Crystal & Space group & Case & Functional & Remark & Result \\
\hline
film of Rh(100) on monoclinic BiVO$_4$(010) & - & - & r2SCAN+rVV10 with HSE06 band edges & this method failed a lab check: a barrier's change between two metals on one substrate & Schottky barrier to the conduction band 0.870 eV; Schottky barrier to the valence band 2.27 eV \\
La$_3$CoIn$_3$Sn$_2$ & P$\bar{6}$2m, no. 189 & - & DFT (r2SCAN) & - & bulk modulus B 61 GPa \\
MnRh$_4$Ir & Cmmm, no. 65 & - & DFT (r2SCAN) & - & principal EFG component V$_{zz}$ at the Mn site -0.57 ×10²¹ V/m²; quadrupole asymmetry parameter for manganese 0.49; Mn NQCC (absolute value) 4.58 MHz; highest nuclear quadrupole resonance frequency of manganese 1.32 MHz \\
CaVO$_2$ & R$\bar{3}$m, no. 166 & - & r2SCAN+U & - & cell volume per atom 11.6 A^3/atom \\
ScAl3C3 & P63/mmc & - & DFT (r2SCAN) & - & principal EFG component V$_{zz}$ at the Sc site -0.157 ×10²¹ V/m²; quadrupole asymmetry parameter for scandium 0.00; Sc NQCC (absolute value) 0.837 MHz; highest nuclear quadrupole resonance frequency of scandium 0.179 MHz \\
CaMnSnO4 & Imma & - & r2SCAN+U & - & C11 227 GPa; C12 68.9 GPa; C13 108 GPa; C22 174 GPa; C23 123 GPa; C33 165 GPa \\
Ba$_4$Mn$_3$TiO$_{12}$ & R$\bar{3}$m, no. 166 & at T = 600 K & r2SCAN+U & - & phonon frequency below which 50% of the heat is carried 62 cm⁻¹; phonon frequency below which 90% of the heat is carried 289 cm⁻¹ \\
Na2CuO2 & Cmc21 & - & DFT (r2SCAN) & - & largest local moment 0.60 μ_B; magnetisation μ$_{0M}$ 0.00 T; energy advantage of parallel spin alignment over the best alternative arrangement -12 meV per magnetic atom \\
amorphous Si$_2$N$_2$O & - & Re$_\text{Si}$ defect & hybrid DFT (HSE06) & this method missed its lab check in oxides; a learned potential made the glass; only 3 of 6 sites gave a value & σ of the vertical level E − E$_V$ over sites, q = +2 → +1 0.31 eV \\
Y$_3$RhIr$_2$InSn$_2$ & Amm2, no. 38 & - & DFT (r2SCAN) & - & (ρλ)_max (worst transport axis) 21.5 ×10⁻¹⁶ Ω m² \\
WMo4Cr & P4/mmm & - & DFT (r2SCAN) & - & cell volume per atom 15.1 A^3/atom \\
Ca$_2$CdI$_6$ & C2/m, no. 12 & 2D sheet, 3 ML & HSE06+D3 & - & calculated energy gap 3.66 eV \\